At the rVV10+SOC level, Pb2SeS in P4/mmm shows a conventional cell volume of 115.2 Å³ and a number of formula units Z of 1.